According to rev-vdW-DF2, SiGe (space group Pmm2, No. 25) has a unit cell volume of 263.1 Å³, a number of formula units Z of 6 and a volume per atom of 21.93 Å³. According to hybrid DFT (HSE06), Al$_4$Rh$_2$O$_9$ (space group C2/m, No. 12) has a unit cell volume (60 atoms) of 606.0 Å³. At the DFT (r2SCAN) level, Ti$_3$Cu$_2$AgAl$_9$ (space group R3, No. 146) shows a unit cell volume (hexagonal axes) of 762.7 Å³, a number of atoms in the cell of 45 and a volume per atom of 16.95 Å³. At the r²SCAN+rVV10 level, marcasite-type RuN$_2$ shows a unit cell volume of 53.82 Å³ and a number of formula units Z of 2.